Q: What does HSEsol give for monoclinic zirconium diselenide (space group P2_1/m) (constrained to the ZrS2 lattice)?
A: The computed band gap is 0.57 eV.
In experiments on unstrained ZrSe2 (P-3m1), the band gap is 1.2 eV.

Task: estimate the DFT (PBEsol) result for trigonal NaCuMnSe2 (space group P3m1).
Answer: computed band gap 0.32 eV

Task: estimate the MACE-MPA-0 (machine-learned potential) result for monoclinic Cu2CdSiS3Se (space group Cm).
Answer: bulk elastic modulus 65 GPa

Task: estimate the PET-MAD-S 1.6 (machine-learned potential) result for hexagonal sodium hexafluorohafnate (space group P-62m).
Answer: formation energy from the elements -3.66 eV atom⁻¹

Task: estimate the DFT (r2SCAN) result for orthorhombic CuInHfS4 (space group Imma) (calculated at 300 K).
Answer: ω at 50% κph accumulation (100 nm grains) 44 cm-1 and ω at 90% κph accumulation (100 nm grains) 139 cm-1

Q: What does DFT (r2SCAN) give for monoclinic La8Ir2Pt3 (space group C2/m)?
A: The 44 component of the elastic stiffness tensor in Voigt notation is 14.1 GPa, the 55 component of the elastic stiffness tensor in Voigt notation is 16.3 GPa, the 66 component of the elastic stiffness tensor in Voigt notation is 19.5 GPa, the 15 component of the elastic stiffness tensor in Voigt notation is 1.4 GPa, the 25 component of the elastic stiffness tensor in Voigt notation is 1.8 GPa and the 35 component of the elastic stiffness tensor in Voigt notation is 1.6 GPa.

Q: What does DFT (r2SCAN) give for InTiSe2 (space group R3m)?
A: The perceptual lightness L* is 65, the CIE a* is 3, the CIELAB yellow-blue coordinate b* is 1 and the CIELAB chroma C* is 4.

Q: What does r2SCAN+rVV10 give for K4La3ScTe8 (space group R-3m)?
A: The average QTAIM atomic volume of K is 22.6 Å3, the average QTAIM atomic volume of La is 23.6 Å3, the average QTAIM atomic volume of Sc is 12.7 Å3 and the average QTAIM atomic volume of Te is 52.0 Å3.

Q: What does PBEsol+DMFT at 600 K with a fixed double counting give for orthorhombic Fe5CoGa2 (space group Pbam)?
A: The magnetic-ion contribution to the states at the poorer edge of the DMFT gap (0 if there is no gap or a wide band sets it) is 0.00 % and the average long-lived magnetic moment of the Fe atoms from DMFT is 1.85 μ_B.

Task: estimate the r2SCAN+D3(BJ) result for triclinic C3H6N8 (space group P-1).
Answer: distance from C to its farthest first-shell neighbor 1.386 Å

Q: What does hybrid DFT (HSE06) give for the inner-shell 4f7/2 electrons of Hf atoms in monoclinic hafnium triselenide (space group P2_1/m)?
A: The core-level-to-VBM binding energy difference is 15.13 eV.

Q: What does PET-OMat-S (machine-learned potential) give for tetragonal MnOsAl (space group P4/nmm) (under uniaxial strain of +1% in the [100] direction) (remark: without LO-TO splitting)?
A: The highest-frequency Γ mode without LO–TO splitting is 361 cm-1.

Task: estimate the hybrid DFT (HSE06) result for triclinic ScZrV2O6 (space group P1).
Answer: computed band gap 1.71 eV

Task: estimate the DFT (PBEsol) result for a neutral H interstitial (H_i) in trigonal Ti4Nb3Pt2 (space group P-3m1) (36-atom cell, chemical potentials of the pure elements).
Answer: defect formation enthalpy ΔHf -0.35 eV

Task: estimate the r2SCAN+rVV10 with HSE06 band edges result for a Cr substitutional on Zn (Cr_Zn) in orthorhombic Sr2ZnP2 (space group Ibam) (remark: further charges may be stable).
Answer: E_ZPL (electron capture, initial charge +1) 0.75 eV, relaxation energy for electron capture in charge state +1 0.29 eV, mean phonon energy ħω for electron capture at q = +1 31 meV, lower limit of the Huang-Rhys parameter for electron capture at q = +1 9.2, classical electron capture barrier ΔEb (initial charge +1) 0.19 eV and Eem (radiative e⁻ capture, initial charge +1) 0.46 eV

Q: What does DFT (r2SCAN) give for monoclinic Cr5C2 (space group C2/c)?
A: The volume scaling exponent of the magnetic moment is 6.97 and the bulk modulus under hydrostatic loading is 163 GPa.

Q: What does DFT (r2SCAN) give for tetragonal Cs2MgPbP2 (space group P-4m2)?
A: The volume per atom is 32.8 Å³/atom.

Task: estimate the r2SCAN+rVV10 result for BaTe2(100)/AlSb(111)B.
Answer: W_sep 1.07 J m-2, minimum interfacial distance 2.61 Å and interface dipole potential -0.69 eV

Q: What does hybrid DFT (HSE06) give for tetragonal calcium bismuth tantalate (space group I4/mmm)?
A: The lowest photon energy hν with α ≥ 10 μm⁻¹ is 4.977 eV, the reflectivity R(λ = 589 nm) is 15.32 %, the refractive index n (λ = 589 nm) is 2.287, the imaginary refractive index (589 nm) is 0.000, the refractive index n (λ = 193 nm) is 2.889 and the imaginary refractive index (193 nm) is 1.371.

Task: estimate the DFT (r2SCAN) result for LaRh3P2 (space group C2/m) (remark: metallic, and in good metals electrons carry most of the heat).
Answer: K/G 2.37, longitudinal sound velocity 5.55 km/s, vt 2.89 km/s, Debye velocity 3.23 km/s, characteristic Debye temperature Θ 380 K and minimum phonon thermal conductivity 0.98 W m⁻¹ K⁻¹

Task: estimate the DFT (r2SCAN) result for tetragonal Hf3Ag4 (space group I4/mmm).
Answer: modulus of rigidity 54.7 GPa, Young's modulus (Y) 144 GPa, Poisson's ratio (μ) 0.32, ρ 12.1 g/cm³, bulk modulus under hydrostatic loading 130 GPa and A^U 1.6

Q: What does DFT (r2SCAN) give for Y4Au5In (space group P4/mmm)?
A: The Y 4d orbital occupancy per atom is 2.1, the occupied Y 4d band center relative to the Fermi level is -2.75 eV, the Au 5d orbital occupancy per atom is 9.6, the occupied Au 5d band center relative to the Fermi level is -4.99 eV, the In 5s orbital occupancy per atom is 1.4 and the occupied In 5s band center relative to the Fermi level is -5.14 eV.

Task: estimate the r2SCAN+U result for orthorhombic Mn2(PO4)Cl (space group Pna2_1).
Answer: distance to the convex hull 0.0 meV atom⁻¹ and ρ 3.51 g/cm³

Q: What does r2SCAN+rVV10 give for orthorhombic Rb2Te2 (space group Pbam)?
A: The bulk elastic modulus is 17 GPa.